Simulation summary

According to LDA, Al4ScP5 in #82 has a cell volume of 421.4 Å³ and a number of atoms in the cell of 20.
At the r2SCAN level, Zr11Hg5N7 in #160 shows a unit cell volume (hexagonal axes, 69 atoms) of 1112 Å³.
At the r2SCAN level, AlAuCa in #129 shows a unit cell volume of 132.8 Å³ and a number of atoms in the cell of 6.
At the MACE-MPA-0 (machine-learned potential) level, AlTa in #12 shows a conventional cell volume of 134.3 Å³ and a number of formula units Z of 4.
According to LDA, ZrNb2Os in P42/mmc has a unit cell volume (8 atoms) of 136.5 Å³ and a volume per atom of 17.06 Å³.
According to PBEsol, Li3Al2Bi2 in C2/m has a unit cell volume (Z = 2) of 320.3 Å³.
According to r2SCAN, Mo2V3Co in R-3m has a cell volume (hexagonal axes) of 242.6 Å³ and a number of atoms in the cell of 18.
According to HISS, In2Zn2Ag2Te3Se3 in #1 has a unit cell volume of 346.4 Å³ and a number of formula units Z of 1.
According to HSE06, Al6Cu in #12 has a unit-cell volume of 218.3 Å³ and a number of formula units Z of 2.
At the r2SCAN+rVV10 level, bismuth trioxide in #136 shows a unit cell volume (10 atoms) of 162.6 Å³ and a volume per atom of 16.26 Å³.
According to PET-OMat-S+D3(BJ) (machine-learned potential), ZrHfSi2O8 in #38 has a unit cell volume (24 atoms) of 267.1 Å³.
At the r2SCAN level, Cu8Ge2S9 in #119 shows a unit cell volume (38 atoms) of 681.7 Å³ and a volume per atom of 17.94 Å³.
According to LDA, Al2La4O in #139 has a unit cell volume (14 atoms) of 379.2 Å³.
At the r2SCAN level, Zn6AgIr in #25 shows a volume of the unit cell (Z = 1) of 113.3 Å³.
According to PET-OMat-S (machine-learned potential), In2AuCu2 in #156 has a cell volume (5 atoms) of 92.75 Å³.
At the PBE level, GaAl2In3Sb3As3 in #8 shows a unit cell volume (24 atoms) of 723.0 Å³.
At the PET-OMat-S+D3(BJ) (machine-learned potential) level, In6Te3Se2S in #8 shows a volume of the conventional unit cell of 762.5 Å³ and a number of formula units Z of 2.
According to r2SCAN+rVV10, Ca3YSb2 in Immm has a unit cell volume (Z = 2) of 368.2 Å³ and a volume per atom of 30.68 Å³.
According to N12, CuPtNb2 in #139 has a unit cell volume (8 atoms) of 123.1 Å³.
At the r2SCAN level, CaCd3O4 in Cmmm shows a cell volume V of 210.8 Å³ and a number of atoms in the cell of 16.
At the r2SCAN+rVV10 level, BaAu2Te2 in Pnma shows a conventional cell volume (20 atoms) of 576.8 Å³ and a volume per atom of 28.84 Å³.
At the rev-vdW-DF2 level, ZrS2 in P63mc shows a unit cell volume (Z = 2) of 136.3 Å³.
According to BEEF-vdW, Hf2GeSiO8 in C2/m has a volume of the unit cell of 259.9 Å³ and a number of formula units Z of 2.
At the r2SCAN level, Ti2HfO in #65 shows a volume of the unit cell (Z = 2) of 116.0 Å³.